1. K₃Ti(O₂)₂F₃ (Cmcm): r2SCAN minimum O–O interatomic distance 1.47 Å, Ti–O nearest-neighbor distance 1.90 Å, Ti–F nearest-neighbor distance 1.94 Å, K–F nearest-neighbor distance 2.54 Å, K–O nearest-neighbor distance 2.64 Å
2. C₁₁H₁₁N₃O (P-1): r2SCAN+rVV10 H–N nearest-neighbor distance 1.02 Å, C–H nearest-neighbor distance 1.08 Å, C–O nearest-neighbor distance 1.24 Å, C–N nearest-neighbor distance 1.33 Å, minimum N–N interatomic distance 1.35 Å, minimum C–C interatomic distance 1.38 Å
3. KCeBe₂H₈ (R-3m): r2SCAN Be–H nearest-neighbor distance 1.41 Å, Ce–H nearest-neighbor distance 2.32 Å, K–H nearest-neighbor distance 2.84 Å
4. Sr2CaCu2O4Cl2 (I4/mmm): r2SCAN Cu–O nearest-neighbor distance 1.95 Å, Ca–O nearest-neighbor distance 2.50 Å, Sr–O nearest-neighbor distance 2.59 Å, Cu–Cl nearest-neighbor distance 2.97 Å
5. RbKPdAs (Ama2): r2SCAN+rVV10 Pd–As nearest-neighbor distance 2.43 Å, Rb–As nearest-neighbor distance 3.40 Å, K–As nearest-neighbor distance 3.42 Å
6. V₅Mn₃ (P4/mmm): r2SCAN V–Mn nearest-neighbor distance 2.52 Å
7. YCu₃Zn₂ (P6/mmm): r2SCAN Cu–Zn nearest-neighbor distance 2.50 Å, Y–Zn nearest-neighbor distance 2.97 Å
8. Li₂NiBr₄ (Cmmm): r2SCAN+U Ni–Br nearest-neighbor distance 2.58 Å, Li–Br nearest-neighbor distance 2.70 Å